According to DFT-r2SCAN, MgGa2Te4 (space group P-42m) has a unit cell volume (Z = 1) of 227.3 Å³.

According to r2SCAN+rVV10, Cs$_{3}$F$_{6}$Tb (space group Fm$\bar{3}$m) has a volume of the unit cell of 963.2 Å³ and a number of formula units Z of 4.

According to PET-OMat-S (machine-learned potential), zirconium monogermanide (space group Fm$\bar{3}$m) has a unit cell volume (Z = 4) of 164.9 Å³.

According to rev-vdW-DF2, ordered Sn$_{0.5}$Ge$_{0.5}$Bi$_{2}$Te$_{4}$ (space group C2/m) has a unit cell volume of 933.0 Å³ and a number of atoms in the cell of 28.